Computed values

Formula	Symmetry	Case	Method	Result
TiNbP2	P-3m1	-	r²SCAN	Im ε_inter at ħω = 3 eV 16; Im ε_inter at ħω = 5 eV 9.4
C2H3AgClN	P21/m, no. 11	pressure: 6 GPa	evGW0@PBEsol	calculated band gap Eg 5.0 eV